Computed values

At the DFT-r2SCAN level, La2Zn [I4/mmm] shows a volume per atom of 30.4 A^3/atom.

According to DFT-r2SCAN, TiMo2Ge2 [P4/mbm] has a volume per atom of 15.5 A^3/atom.